Computed values

Compound; Method; Remark; Result
Fm-3m SrSe(100) on P63/mmc MoSe2(0001); r2SCAN+rVV10; -; "ideal work of separation (W_sep) 0.349 J m⁻²; d_min (film–substrate) 3.44 angstrom; interface dipole potential step ΔV -0.194 eV"
α-Al (111)/tetragonal Cu2ZnGeS4 (103); r2SCAN+rVV10; this method failed a lab check: work of separation; ideal work of separation (W_sep) 1.04 J m⁻²